First-principles data

r²SCAN with spin–orbit coupling run on CaGaGe in P63/mmc (remark: The undoped crystal's own electrons and holes change the coefficient by 10 μV/K or more up to 10²¹ per cm³ at 300 K, up to 10²¹ at 600 K and up to 10²¹ at 900 K, and the second set's often at heavier doping and lower temperature too. Those values, of which some even have their sign reversed, hang on the overlap, and on giving electrons and holes the same relaxation time. r2SCAN can close a real gap. HSE06 gives these bands no gap) finished: intrinsic Seebeck coefficient at 600 K = -34 μV/K, intrinsic Seebeck coefficient at 900 K = -43 μV/K
r2SCAN run on LaZr2Rh2 in I4/mmm finished: mean Bader charge on lanthanum atoms = 1.35 e, mean Bader charge on zirconium atoms = 1.27 e, mean Bader charge on rhodium atoms = -1.95 e